Calculated properties

r²SCAN predicts that Pd6CrV in P4/mmm, No. 123 has a distance to the convex hull of 0.0 meV per atom, a cohesive energy Ec of 4.33 eV per atom, a DOS(EF) of 1.01 per eV per atom, a bare Sommerfeld coefficient of 19.04 mJ/(mol K²) and a ρ of 10.49 g/cc.

r²SCAN gives hexagonal RuZrP a distance to the convex hull of 17 meV per atom, a cohesive energy Ec of 6.33 eV per atom, a DOS(EF) of 0.76 per eV per atom, a bare Sommerfeld coefficient of 5.37 mJ/(mol K²) and a ρ of 8.12 g/cc.

r2SCAN+rVV10 predicts that Eu3AsSe2 in Immm, No. 71 has a distance to the convex hull of 0.0 meV per atom, a cohesive energy Ec of 4.68 eV per atom, a DOS(EF) of 1.25 per eV per atom, a bare Sommerfeld coefficient of 17.64 mJ/(mol K²) and a ρ of 6.87 g/cc.

r²SCAN gives Ta2Sn in I4/mmm a distance to the convex hull of 41 meV per atom, a cohesive energy Ec of 6.43 eV per atom, a DOS(EF) of 0.37 per eV per atom, a bare Sommerfeld coefficient of 2.64 mJ/(mol K²), a ρ of 14.03 g/cc and a formation energy per atom including spin-orbit coupling of -0.045 eV per atom.

r²SCAN predicts that SnGa5Rh6 in Cmmm, No. 65 has a distance to the convex hull of 57 meV per atom, a cohesive energy Ec of 4.81 eV per atom, a DOS(EF) of 0.31 per eV per atom, a bare Sommerfeld coefficient of 8.9 mJ/(mol K²), a ρ of 10.62 g/cc and a formation energy per atom including spin-orbit coupling of -0.627 eV per atom.

r²SCAN predicts that Zn8Ag in C2/m, No. 12 has a distance to the convex hull of 10 meV per atom, a cohesive energy Ec of 1.64 eV per atom, a DOS(EF) of 0.21 per eV per atom, a bare Sommerfeld coefficient of 4.41 mJ/(mol K²) and a ρ of 8.10 g/cc.

r2SCAN+rVV10 gives InSr3O in P63/mmc, No. 194 a distance to the convex hull of 21 meV per atom, a cohesive energy Ec of 3.74 eV per atom, a DOS(EF) of 0.41 per eV per atom, a bare Sommerfeld coefficient of 4.80 mJ/(mol K²) and a ρ of 4.56 g/cc.

r2SCAN+rVV10 predicts that RhFeSe2 in P-4m2, No. 115 has a distance to the convex hull of 142 meV per atom, a cohesive energy Ec of 4.33 eV per atom, a DOS(EF) of 0.36 per eV per atom, a bare Sommerfeld coefficient of 3.44 mJ/(mol K²) and a ρ of 6.57 g/cc.

r2SCAN+rVV10 predicts that Rb6KO4 in P63mc has a distance to the convex hull of 39 meV per atom, a cohesive energy Ec of 2.68 eV per atom, a DOS(EF) of 0.89 per eV per atom, a bare Sommerfeld coefficient of 23.1 mJ/(mol K²) and a ρ of 3.96 g/cc.

r²SCAN predicts that ordered Mg0.5Zn0.5Ni in P4/mmm, No. 123 has a distance to the convex hull of 44 meV per atom, a cohesive energy Ec of 3.30 eV per atom, a DOS(EF) of 0.27 per eV per atom, a bare Sommerfeld coefficient of 1.28 mJ/(mol K²) and a ρ of 6.93 g/cc.

r²SCAN predicts that PtRhNiCr in Pmmm, No. 47 has a distance to the convex hull of 41 meV per atom, a cohesive energy Ec of 5.01 eV per atom, a DOS(EF) of 1.05 per eV per atom, a bare Sommerfeld coefficient of 9.92 mJ/(mol K²), a ρ of 12.79 g/cc and a formation energy per atom including spin-orbit coupling of -0.197 eV per atom.

r²SCAN predicts that Rh2NdP2 in P4/nmm, No. 129 has a distance to the convex hull of 8 meV per atom, a DOS(EF) of 0.45 per eV per atom, a bare Sommerfeld coefficient of 5.35 mJ/(mol K²) and a ρ of 8.30 g/cc.

r²SCAN gives PdIr2Mg2Sc5 in P4/mbm, No. 127 a distance to the convex hull of 87 meV per atom, a cohesive energy Ec of 4.82 eV per atom, a DOS(EF) of 0.97 per eV per atom, a bare Sommerfeld coefficient of 22.8 mJ/(mol K²), a ρ of 6.13 g/cc and a formation energy per atom including spin-orbit coupling of -0.617 eV per atom.

r2SCAN+rVV10 gives TiCr2Hg2S6 in C2/m, No. 12 a distance to the convex hull of 126 meV per atom, a cohesive energy Ec of 3.78 eV per atom, a DOS(EF) of 0.18 per eV per atom, a bare Sommerfeld coefficient of 4.6 mJ/(mol K²), a ρ of 5.34 g/cc and a formation energy per atom including spin-orbit coupling of -0.838 eV per atom.

r2SCAN+rVV10 gives Pd2TeSe6 in P-31m, No. 162 a distance to the convex hull of 34 meV per atom, a cohesive energy Ec of 3.25 eV per atom, a DOS(EF) of 0.41 per eV per atom, a bare Sommerfeld coefficient of 8.64 mJ/(mol K²), a ρ of 7.00 g/cc and a formation energy per atom including spin-orbit coupling of -0.184 eV per atom.

r²SCAN predicts that Cu2SbTe in P-6m2, No. 187 has a distance to the convex hull of 103 meV per atom, a cohesive energy Ec of 3.11 eV per atom, a DOS(EF) of 0.43 per eV per atom, a bare Sommerfeld coefficient of 4.08 mJ/(mol K²), a ρ of 7.83 g/cc and a formation energy per atom including spin-orbit coupling of 0.046 eV per atom.